Calculated properties

DFT-HSE06 predicts that Fr2NaInCl6 in Fm-3m has a computed band-gap energy of 4.5 eV. DFT-HSE06 predicts that trigonal Hg3ZrO2F6 in P-3m1 has a computed band-gap energy of 3.7 eV. DD-RSH-CAM gives rhombohedral cadmium metagermanate in R-3 (in the ZnGeO3 lattice) a computed band-gap energy of 5.9 eV. DFT (LDA) predicts that monoclinic Mg2ZnCd3Se3Te3 in Cm has a computed band-gap energy of 0.5 eV.